DFT results

Q: What does r²SCAN give for HfIr (P2$_{1}$/m, No. 11)?
A: The L* (CIELAB colour) is 76, the a* (CIELAB colour) is 1, the CIELAB b* is 5 and the colour coordinate C* (CIELAB) is 5.